Calculated properties

Formula, Space group, Case, Method, Remark, Result
Cd4Te3Se, P-43m, V on Cd's site, r²SCAN+rVV10 with HSE06 band edges, -, number of unpaired electrons (q = +1) 2; number of unpaired electrons (q = 0) 3
Nb5Mo3, P4/mmm, -, DFT-r2SCAN, -, formation energy -0.11 eV atom⁻¹
Ti5WRu4, P4/mmm, -, MACE-MPA-0 (machine-learned potential), -, formation energy -0.61 eV atom⁻¹
mercury(II) sulfide (HgS), C2/c, "temperature: 600, bands: hse06, carriers: electrons, doping: 19", perturbation theory (r²SCAN), -, ε_∞ (AMSET input) 6.3
K2Zr(BO3)2, R-3m, Zr antisite on the K site, DFT-HSE06, -, ε(0/-) − E_v 4.98 eV; E_c − ε(0/-) 0.32 eV
Cu2GaCrO4, P-3m1, -, r²SCAN+U, -, volume 10.9 Å3/atom
Rb2GeB4O9, P21, -, DFT-r2SCAN, -, C44 29.8 GPa; C55 24.7 GPa; C66 31.5 GPa; C15 9.1 GPa; C25 -0.7 GPa; C35 -8.8 GPa
Na4CdU3N8, R-3m, -, r²SCAN shifted to the HSE06 gap, -, ordinary-ray index of refraction at a wavelength of 589 nm 3.01; c-axis refractive index at 589 nm 2.31
LiLa2HO3, Immm, -, DFT-r2SCAN, -, hole effective mass along a 0.62 m_0; hole effective mass along b 0.79 m_0
Mn5Sb, Cmmm, -, DFT-r2SCAN, -, average interband dielectric loss factor ε″ over the 800–2500 nm band 30
InPO4·H2O, P-1, -, the Bethe-Salpeter equation for an X-ray absorption spectrum (on r²SCAN's bands), at one of O's 5 sites, O K-edge XANES first-peak cross section (BSE) 2.58 Mb
LiAu2Zn2, C2/m, -, DFT-r2SCAN, -, V_zz at the Li nucleus 0.13 ×10²¹ V/m²; η of the EFG at Li 0.01; Li quadrupolar coupling magnitude 0.123 MHz; highest pure quadrupole resonance frequency of lithium 0.062 MHz; V_zz at the Zn nucleus 1.58 ×10²¹ V/m²; η of the EFG at Zn 0.82
KSnAs, P63mc, -, HSE06 with spin–orbit coupling, -, σ/τ at zero doping and T = 600 K 0.00076 ×10¹⁸ per Ω m s; σ/τ at zero doping and T = 900 K 0.025 ×10¹⁸ per Ω m s
NiSbP, P21/c, -, DFT-r2SCAN, -, Sb quadrupolar coupling magnitude 97.4 MHz; highest pure quadrupole resonance frequency of antimony 27.3 MHz; V_zz at the P nucleus 3.67 ×10²¹ V/m²; η of the EFG at P 0.30
ZnMn2GaO6, P1, for T = 300 K, r²SCAN+U, -, median mean free path Λ of thermal energy carriers 57 nm; median v_g of heat-carrying phonons 3.8 km/s; median lifetime of heat-carrying phonons 13 ps
Magnéli phase W10O29, -, -, r²SCAN+U, -, net magnetization 0.01 Bohr magnetons per atom
BiScO3, P21/c, -, DFT-r2SCAN, -, C46 -9.3 GPa
ZnGa12Al6, R-3, -, DFT-r2SCAN, -, volume-normalized absorption cross section of a small nanosphere in water (400–700 nm) 6.8 μm²/μm³; volume-normalized absorption cross section of a small nanosphere in water (700–1350 nm) 1.3 μm²/μm³
Rb2Tl2Se2S, C2/m, -, r²SCAN+rVV10, -, V_zz at the Rb nucleus 5.41 ×10²¹ V/m²; η of the EFG at Rb 0.08; Rb quadrupolar coupling magnitude 17.5 MHz; highest pure quadrupole resonance frequency of rubidium 8.74 MHz; V_zz at the Tl nucleus -18.8 ×10²¹ V/m²; η of the EFG at Tl 0.74
SrIr2In2, P21/m, -, DFT-r2SCAN, -, plasma energy 3.43 eV; rms electron group velocity at E_F 4.61 ×10⁵ m/s; bulk resistivity × electron mean free path 20.3 ×10⁻¹⁶ Ω m²; min. plasma freq. 2.49 eV; largest intraband plasma frequency 4.39 eV; ρλ product along the best axis 12.6 ×10⁻¹⁶ Ω m²
AgSbSe, C2/m, -, DFT-r2SCAN, -, min. optical phonon freq. at Γ (imag. as negative) 25.94 cm⁻¹
La7IrPt4, Cm, -, DFT-r2SCAN, -, resistivity–mean free path product along the worst axis 35.7 ×10⁻¹⁶ Ω m²
C8H6ClNO2, P212121, -, DFT-HSE06, -, calculated band-gap energy 4.24 eV
Cu4Ti7S16, R3m, -, DFT-r2SCAN, -, density of states at the Fermi energy 0.11 per eV per atom
I41/amd Sn(100) on I-42d ZnGeAs2(101), -, -, r²SCAN+rVV10 with HSE06 band edges, this method failed a lab check: a barrier's change between two metals on one substrate, electron Schottky barrier 0.965 eV; hole Schottky barrier 0.0559 eV
RbTaMoO6, Imma, -, DFT-r2SCAN, -, shear elastic modulus 89.9 GPa; Young's modulus 216 GPa; Poisson ratio 0.20; density ρ 5.49 g cm⁻³; hydrostatic bulk modulus 122 GPa; A_U 0.12
MgZn6O7, R3m, "neutral missing O atom (site 5 of 7), 42-atom supercell, referenced to the pure elements", BLYP, doubtful: it includes the strain energy of another functional's geometry, defect formation energy 3.35 eV
WRu12(001) surface, Im-3, 10.7 Å thick film, r²SCAN+SOC, -, DOS near E_F (about ±0.2 eV) 1.189 states/eV per atom
RbK2NbO4, I-42m, -, DD-r²SCANH, -, calculated band-gap energy 7.37 eV
Rb5GaAs2, R-3m, -, r²SCAN+rVV10, -, number of electrons in occupied 4p states per Rb atom 6.0; normalized first moment of the occupied Rb 4p projected density of states about E_F -13.52 eV; number of electrons in occupied 4s states per Ga atom 1.2; normalized first moment of the occupied Ga 4s projected density of states about E_F -7.79 eV; number of electrons in occupied 4p states per Ga atom 2.1; number of electrons in occupied 4s states per As atom 1.7
Ag2MgSiTe4, I-4, "temperature: 600, carriers: electrons, doping: 19", r²SCAN's bands with HSE06's correction to the gap (with spin-orbit coupling), -, calculated band gap with SOC 1.58 eV
Ga2Se2Te, I41md, -3% uniaxial strain along [001], DFT-PBEsol, -, min. optical phonon freq. at Γ (imag. as negative) 39.21 cm⁻¹; direction-averaged lattice contribution to the thermal conductivity at 300 K 1.714 W m-1 K-1; phonon thermal conductivity perpendicular to the c-axis at 300 K 1.790 W m-1 K-1; lattice thermal conductivity parallel to c (300 K) 1.560 W m-1 K-1; average lattice thermal conductivity of the isotopically pure crystal at 300 K 1.732 W m-1 K-1